First-principles data

HSE06+D3 run on tetragonal CBrN (P4/nmm, tetragonal), at a pressure of 1.5 GPa finished: ΔV/V_0 = -16.29 %
r2SCAN meta-GGA run on trigonal NbTaTiN3 (P3m1, trigonal), at a pressure of 9 GPa finished: ΔV/V_0 = -2.644 %
r2SCAN meta-GGA run on rhombohedral GaHf2C (R3m, rhombohedral), at a pressure of 4 GPa finished: ΔV/V_0 = -2.564 %
r2SCAN meta-GGA run on RuCoPbO6 (P312), at 4 GPa finished: ΔV/V_0 = -8.553 %
HSE06 hybrid DFT run on YTaN2O (P4mm), at 5 GPa finished: ΔV/V_0 = -7.503 %
r2SCAN meta-GGA run on trigonal Si3C (P3m1, trigonal), at a pressure of 3 GPa finished: ΔV/V_0 = -2.453 %
r2SCAN meta-GGA run on Pb5Se4Te (R-3m), at 4 GPa finished: ΔV/V_0 = -6.729 %
r2SCAN meta-GGA run on tetragonal Zn2MgO3 (I-4m2, tetragonal), at a pressure of 4 GPa finished: ΔV/V_0 = -2.622 %